Calculations on CuAl₂PS₂ (I4̄m2) with r²SCAN yield a volume of the conventional unit cell of 228.5 Å³ and a number of formula units Z of 2.